We ran r2SCAN meta-GGA on LiAgIn2Po4 in I-4 and found that its unit-cell volume (16 atoms) is 590.2 Å³. We ran LAK on Rb2KInI4 in P2/m and found that its unit-cell volume is 382.3 Å³, its number of atoms in the cell is 8 and its volume per atom is 47.79 Å³. We ran GGA-PBE on ZrTaWN3 in P3m1 and found that its unit-cell volume (6 atoms) is 65.28 Å³ and its volume per atom is 10.88 Å³. When Ta2Nb2CN in Imm2 is calculated with r²SCAN+SOC, the unit-cell volume is 165.6 Å³ and the number of atoms in the cell is 12. We ran r2SCAN meta-GGA on La4AgTe3 in P2/c and found that its unit-cell volume is 538.7 Å³ and its number of atoms in the cell is 16. When RuCo in Pm-3m is calculated with SevenNet-l3i5 (machine-learned potential), the unit-cell volume is 23.90 Å³, the number of atoms in the cell is 2 and the volume per atom is 11.95 Å³. When NaBeAs in P63/mmc is calculated with BEEF-vdW, the unit-cell volume is 114.9 Å³ and the number of atoms in the cell is 6. We ran r2SCAN meta-GGA on Fe2GaSi in P4/mmm and found that its unit-cell volume is 43.48 Å³ and its number of formula units Z is 1.